Simulation summary

We ran r2SCAN on orthorhombic LuAP and found that its bulk modulus is 221 GPa.
We ran r2SCAN on orthorhombic CrFe2Rh5 (space group Pbam) and found that its resistivity times mean free path along worst axis is 10.3 ×10⁻¹⁶ Ω m² and its spin polarisation of current is -22 %.